Sr2Pd5Pt5 [Pmmm] by r2SCAN meta-GGA → shear modulus 66.0 GPa, Young's modulus 173 GPa, Poisson ratio 0.31, density 12.6 g/cm³, hydrostatic bulk modulus 149 GPa, universal anisotropy index 0.07
CrZrV2O6 [Ibca] by r2SCAN meta-GGA → shear modulus 82 GPa, Young's modulus 215 GPa